Simulation summary

When CoIr in C2/m is calculated with r2SCAN meta-GGA, the net moment is 1.27 μB per atom. We ran r2SCAN meta-GGA on A15 Ti₃Pd and found that its net moment is 0.13 μB per atom. When MoPO₄ in Pnma is calculated with r2SCAN meta-GGA, the net moment is 0.00 μB per atom. When Ta₂BS₂ in R3̄m is calculated with r2SCAN+rVV10, the net moment is 0.00 μB per atom. We ran r2SCAN meta-GGA on HfNb₂Co₉ in R3̄m and found that its net moment is 1.14 μB per atom. We ran r2SCAN+U+rVV10 on Li₅CrI₈ in Cmmm and found that its net moment is 0.21 μB per atom. We ran r2SCAN+rVV10 on Tl₆Se₃I in P2₁/m and found that its net moment is 0.00 μB per atom. When BaY₂Mg₉ in R3̄m is calculated with r2SCAN meta-GGA, the net moment is 0.04 μB per atom. When Zr₂VC₃ in Immm is calculated with r2SCAN meta-GGA, the net moment is 0.00 μB per atom. When NdZnSbO in P4/nmm is calculated with r2SCAN meta-GGA (remark: 4f moments left out), the net moment is 0.00 μB per atom. We ran r2SCAN meta-GGA on LiGaO2 in Pna21 and found that its net moment is 0.00 μB per atom. We ran r2SCAN+rVV10 on BaAuS₆ in P1̄ and found that its net moment is 0.00 μB per atom.